Computed values

ZnNi3O7 in R-3 by r²SCAN+U, from the elastic constants => longitudinal sound speed of a polycrystal 5.96 km/s, shear sound speed of a polycrystal 3.05 km/s, Debye temperature from the elastic constants 408 K